Computed values

Task: estimate the DFT-r2SCAN result for the strontium zirconium oxide SrZrO3 [P4mm].
Answer: in-plane (ab) hole effective mass 2.5 m_e and hole effective mass along the c axis 1.2 m_e

Q: What does DFT-r2SCAN give for TbIrSi3 [I4mm]?
A: The imaginary part of the interband dielectric function at 0.5 eV is 26, the imaginary part of the interband dielectric function at 0.75 eV is 27, the imaginary part of the interband dielectric function at 1 eV is 34, the imaginary part of the interband dielectric function at 1.25 eV is 24, the imaginary part of the interband dielectric function at 1.5 eV is 24 and the imaginary part of the interband dielectric function at 2 eV is 24.

Q: What does r2SCAN+rVV10 give for tetragonal CdZnTe2(100) [zincblende (110)] grown on chalcopyrite ZnSnSb2(110) (remark: not checked against measurements)?
A: The valence band lineup (CdZnTe2 measured from ZnSnSb2) is -0.70 eV and the conduction band lineup (CdZnTe2 measured from ZnSnSb2) is 0.36 eV.

Task: estimate the DFT-r2SCAN result for Y5Si2Te [I4/mcm].
Answer: minimum Y–Si interatomic distance 2.88 Å and minimum Y–Te interatomic distance 3.28 Å

Task: estimate the DFT-HSE06 result for a defect pair of a vacant zirconium site and interstitial hydrogen in baddeleyite (ZrO2).
Answer: metastable trap level E_t − E_v (−1/−2) 2.08 eV, metastable trap depth E_c − E_t (−1/−2) 3.13 eV, metastable trap level E_t − E_v (−2/−3) 1.47 eV and metastable trap depth E_c − E_t (−2/−3) 3.74 eV

Q: What does DFT-r2SCAN give for Si0.55B0.45O0.626N0.766 glass (remark: a learned potential made the glass)?
A: The static dielectric constant is 5.380.

Task: estimate the r2SCAN+rVV10 result for PdNF [P-1].
Answer: volume per atom 13.6 Å3/atom

Task: estimate the CAM-B3LYP result for Ba2B6O9(OH)4 [P21] (geometry: r2SCAN).
Answer: calculated band gap E_g 10.44 eV

Q: What does DFT-HSE06 give for NbV3CN3 [P3m1] (remark: doubtful: the average over energy may be far from the value at the Fermi level itself, and can even change the other way)?
A: The density of states N(E) averaged over approximately E_F ± 0.2 eV is 0.260 states/eV per atom.

Task: estimate the DFT-r2SCAN result for intermetallic Ti5Co3 [P63/mcm].
Answer: net magnetization 0.10 Bohr magnetons per atom

Task: estimate the DFT-r2SCAN result for LaClF2 [Cmcm].
Answer: calculated lowest direct bandgap 5.04 eV

Task: estimate the DFT-r2SCAN result for Zn(IO3)2 [P21] (for T = 600 K).
Answer: frequency at 50% cumulative lattice thermal conductivity for 100 nm grains 41 cm^-1 and frequency at 90% cumulative lattice thermal conductivity for 100 nm grains 143 cm^-1

Task: estimate the r2SCANh result for Cu15Zn8InGe8S32 [P-4].
Answer: formation enthalpy -0.58 eV atom⁻¹

Q: What does DFT-HSE06 give for a strontium atom occupying a silver lattice site in barium silver scandium selenide BaAgScSe3 [P21/m]?
A: The trap level E_t − E_v (+1/0) is 1.39 eV and the trap depth E_c − E_t (+1/0) is 0.03 eV.

Task: estimate the HSE06+SOC result for holes in Ag2CdSnSe2S2 [Fmm2].
Answer: thermopower at 900 K for a doping level of 1e+18 cm⁻³ 614 μV K⁻¹, thermopower at 900 K for a doping level of 1e+19 cm⁻³ 499 μV K⁻¹, thermopower at 900 K for a doping level of 1e+20 cm⁻³ 309 μV K⁻¹ and thermopower at 900 K for a doping level of 1e+21 cm⁻³ 148 μV K⁻¹

Q: What does PET-OMat-S+D3(BJ) (machine-learned potential) give for K2GeH6 [P-3m1]?
A: The lowest Γ-point phonon frequency excluding acoustic modes (imaginary reported as negative) is 112.4 cm^-1.

Q: What does DFT-r2SCAN give for intermetallic SrIn2Sn2 [P-3m1]?
A: The real relative permittivity (n² − k²) at 633 nm is 19 and the ε″(633 nm) is 23.

Task: estimate the DFT-r2SCAN result for the inner-shell 2p electrons of S atoms in Ag3AsS4 [Pmn21] (reference: 2H-TaS2, in space group 194).
Answer: E_B referred to the valence-band maximum (VBM) 161.55 eV, core-level binding energy shift 0.74 eV, initial-state contribution to the binding energy shift 0.40 eV and final-state contribution to the CLS 0.34 eV

Task: estimate the r2SCAN+rVV10 result for Ba2MgAgAu4Zn4 [C2/m].
Answer: formation enthalpy -0.47 eV atom⁻¹

Q: What does DFT-r2SCAN give for SrMgSi [Pnma]?
A: The square root of the a-axis mean-square displacement of Si at 298 K is 0.092 Å, the Si rms displacement from equilibrium along b, ⟨u_b²⟩^(1/2), at 298 K is 0.085 Å and the r.m.s. amplitude of thermal vibration of Si along the c-axis at T = 298 K is 0.100 Å.

Q: What does r2SCAN+rVV10 give for cubic YZn(111) with a fcc Cu(111) overlayer?
A: The ideal work of separation (W_sep) is 2.93 J/m2, the shortest interatomic distance across the interface is 2.44 Å and the contact potential difference Φ(Cu) − Φ(YZn) is 1.15 eV.

Task: estimate the DFT-r2SCAN result for intermetallic BaMg11Al [C2/m].
Answer: bulk elastic modulus 37 GPa

Q: What does DFT-HSE06 give for TiOCl [Pmmn]?
A: The calculated lowest direct bandgap is 2.39 eV.
Experimentally, it has a band gap of 1.8 eV.

Q: What does DFT-r2SCAN give for Mg4La4N4SO3 [Cm] (biaxially strained by +3% in the (001) plane)?
A: The volume per atom is 17.7 Å3/atom.

Task: estimate the DFT-r2SCAN result for the calcium nickel iridium arsenide Ca2Ni3IrAs4 [P-4m2].
Answer: Ca 3d contribution to N(E_F) in states per eV per Ca atom 0.29, Ni 3d contribution to N(E_F) in states per eV per Ni atom 0.55, Ir 5d contribution to N(E_F) in states per eV per Ir atom 0.89, As 4s contribution to N(E_F) in states per eV per As atom 0.057 and As 4p contribution to N(E_F) in states per eV per As atom 0.39

Q: What does DFT-r2SCAN give for the zirconium oxide Zr3O [P6322] (for T = 600 K) (remark: metallic, and in good metals electrons carry most of the heat; by r2SCAN, their part is 6.6 W/(m K) at 300 K; the lattice part leaves out scattering by electrons, so may be too high)?
A: The lattice thermal conductivity along the a axis is 4.8 W m-1 K-1, the lattice contribution to the b-axis thermal conductivity is 4.8 W m-1 K-1 and the lattice part of the thermal conductivity along c is 7.6 W m-1 K-1.

Q: What does DFT-r2SCAN give for Ga on Cd's site next to In on Cd's site in zinc-blende CdTe [F-43m]?
A: The pairing energy (isolated defects minus complex) for (Ga_Cd-In_Cd)⁺² formed from Ga_Cd⁺¹ + In_Cd⁺¹ is -0.30 eV.

Task: estimate the r2SCAN+U result for Sr3LaMnCrO8 [Amm2].
Answer: K/μ 1.68, speed of longitudinal sound waves 6.75 km/s, v_t 3.89 km/s, average acoustic velocity 4.32 km/s, θ_D 546 K and κ_L,min 1.5 W m-1 K-1

Task: estimate the r2SCAN+rVV10 with HSE06 band edges result for a selenium-on-tellurium antisite defect in ZnIn2Te3Se [P1] (1a (0.39, 0.36, 0.73), allowed μ_i giving the lowest defect ΔH_f).
Answer: defect formation energy at the valence band maximum (q = 0) 0.03 eV

Q: What does r2SCAN+rVV10 give for (Ta2O5)0.504(ZrO2)0.496 glass (remark: a learned potential made the glass)?
A: The density (d) is 7.109 g cm⁻³, the Young's modulus is 104.063 GPa, the mean coordination of the cations is 5.905, the average bond length is 2.019 Å and the formation energy per atom is -3.211 eV atom⁻¹.

Q: What does r2SCAN+rVV10 give for Rb2BeSiSe4 [Fddd]?
A: The m_h* (∥ a) is 0.87 m_e, the hole effective mass along the b axis is 0.96 m_e and the hole effective mass along the c axis is 13 m_e.

Q: What does HSE06+D3 give for AlS [Fmm2]?
A: The calculated E_g (direct) is 3.378 eV.